According to PBEsol, RbMgP [No. 129] has a conventional cell volume of 157.1 Å³ and a number of atoms in the cell of 6.

According to r2SCAN+rVV10, SbS₂ [No. 12] has a conventional cell volume of 279.4 Å³, a number of atoms in the cell of 12 and a volume per atom of 23.28 Å³.